First-principles data

Crystal & Symmetry & measured & Functional & Result \\
\hline
hexagonal Hf4SiC2As & #187 & - & r²SCAN & N(E_F) including spin-orbit coupling 0.32 per eV per atom \\
tetragonal Ba4Au3Bi & #139 & - & r²SCAN & N(E_F) including spin-orbit coupling 0.65 per eV per atom \\
La4Fe3IrSi4 & P-4m2 & - & r²SCAN & N(E_F) including spin-orbit coupling 0.67 per eV per atom; cohesive energy E_c including the spin-orbit interaction 5.12 eV atom⁻¹ \\
hexagonal Zr3Rh2PtAl3 & #189 & - & r²SCAN & N(E_F) including spin-orbit coupling 0.48 per eV per atom; cohesive energy E_c including the spin-orbit interaction 5.78 eV atom⁻¹ \\
Zr2PdPt3Si4 & P-4m2 & - & r²SCAN & N(E_F) including spin-orbit coupling 0.34 per eV per atom \\
Pd3Pt & P-6m2 & - & r²SCAN & N(E_F) including spin-orbit coupling 1.54 per eV per atom \\
orthorhombic Cu8Au4Ge & #25 & - & r²SCAN & N(E_F) including spin-orbit coupling 0.31 per eV per atom \\
tetragonal Sr2ScPt3As4 & #115 & - & r²SCAN & N(E_F) including spin-orbit coupling 0.27 per eV per atom \\
monoclinic Rh3Sn2Sb2 & #14 & - & r²SCAN & N(E_F) including spin-orbit coupling 0.44 per eV per atom \\
Y4RuPt3 & P4/mmm & - & r²SCAN & N(E_F) including spin-orbit coupling 0.43 per eV per atom; cohesive energy E_c including the spin-orbit interaction 5.76 eV atom⁻¹ \\
B1 hafnium carbide & - & cohesive energy = 8.505 eV per atom (NaCl type) & r²SCAN & N(E_F) including spin-orbit coupling 0.12 per eV per atom; cohesive energy E_c including the spin-orbit interaction 7.91 eV atom⁻¹ \\
cubic HfIrCuIn & #216 & - & r²SCAN & N(E_F) including spin-orbit coupling 0.56 per eV per atom \\
tetragonal LaAu2Zn2 & #139 & - & r²SCAN & N(E_F) including spin-orbit coupling 0.57 per eV per atom \\
tetragonal Hf4Ir3Cu & #139 & - & r²SCAN & N(E_F) including spin-orbit coupling 0.54 per eV per atom; cohesive energy E_c including the spin-orbit interaction 6.71 eV atom⁻¹ \\
ZrTa3Co2 & Fmm2 & - & r²SCAN & N(E_F) including spin-orbit coupling 0.89 per eV per atom; cohesive energy E_c including the spin-orbit interaction 6.37 eV atom⁻¹ \\
tetragonal La2Ni4ZnSb3 & #115 & - & r²SCAN & N(E_F) including spin-orbit coupling 0.51 per eV per atom \\